Calculated properties

When hexagonal Co6MoW [P-6m2, hexagonal] is calculated with WC (remark: other calculations of this phase find no net moment), the total magnetic moment is 1.18 μB/formula unit.
When trigonal Pm3Ca2S4 [P-3m1, trigonal] is calculated with r²SCAN+rVV10 (remark: 4f moments left out), the total magnetic moment is 0.00 μB/formula unit.
We ran r²SCAN+rVV10 on tetragonal AlTlTe2 [I4/mcm, tetragonal] and found that its total magnetic moment is 0.00 μB/formula unit.
We ran WC on monoclinic VNaO2 [C2/m, monoclinic] and found that its total magnetic moment is 0.00 μB/formula unit.
We ran r²SCAN on tetragonal AuPd2SrSb [P4/nmm, tetragonal] and found that its total magnetic moment is 0.00 μB/formula unit.
We ran r²SCAN+rVV10 on triclinic Re3AgSe5 [P-1, triclinic] and found that its total magnetic moment is 0.00 μB/formula unit.
We ran r²SCAN+rVV10 on layered perovskite MoSr2O4 [I4/mmm, tetragonal] and found that its total magnetic moment is 0.00 μB/formula unit.
When Ag5(AsO4)2 [P-4] is calculated with r²SCAN, the total magnetic moment is 0.91 μB/formula unit.
When Ba4H6O [P63mc] is calculated with r²SCAN, the total magnetic moment is 0.00 μB/formula unit.
We ran r²SCAN on tetragonal ZnMnLa2As2S2 [P-4m2, tetragonal] and found that its total magnetic moment is 0.00 μB/formula unit.
When orthorhombic C10H8Cl2MnN2 [Pban, orthorhombic] is calculated with r²SCAN+rVV10, the total magnetic moment is 0.00 μB/formula unit.
We ran PBEsol on trigonal Zn5FeTe6 [P3m1, trigonal] (remark: another spin order may be lower) and found that its total magnetic moment is 3.77 μB/formula unit.
When cubic AlRu2Sc [Fm-3m, cubic] is calculated with r²SCAN, the total magnetic moment is 0.00 μB/formula unit.
We ran r²SCAN on monoclinic Ti4InN5 [C2/m, monoclinic] and found that its total magnetic moment is 0.00 μB/formula unit.
When tetragonal Mn2Rb3Br7 [I4/mmm, tetragonal] is calculated with LDA (remark: not the ground state), the total magnetic moment is 10.00 μB/formula unit.
We ran r²SCAN+rVV10 on monoclinic Rb3As7 [P2_1/m, monoclinic] and found that its total magnetic moment is 0.00 μB/formula unit.
We ran r²SCAN on cubic CuPt7 [Fm-3m, cubic] and found that its total magnetic moment is 0.00 μB/formula unit.
When He2FeZrF6 [I4/mmm] is calculated with r²SCAN+U, the total magnetic moment is 0.00 μB/formula unit.
We ran PBEsol on cubic ZnLiSi [F-43m, cubic] and found that its total magnetic moment is 0.00 μB/formula unit.
We ran PBE on tetragonal OsMnWZr [I-4m2, tetragonal] and found that its total magnetic moment is 0.00 μB/formula unit.
When cubic Fe4MnCdO8 [F-43m, cubic] is calculated with r²SCAN+U, the total magnetic moment is 15.00 μB/formula unit.
When tetragonal NaBa4CuO10C2 [I-42m, tetragonal] is calculated with HSE06, the total magnetic moment is 0.00 μB/formula unit.
We ran PBEsol on tetragonal Rh2LuB2 [I4/mmm, tetragonal] and found that its total magnetic moment is 0.00 μB/formula unit.
When cubic NiMg3O4 [Pm-3m, cubic] is calculated with r²SCAN+U, the total magnetic moment is 0.00 μB/formula unit.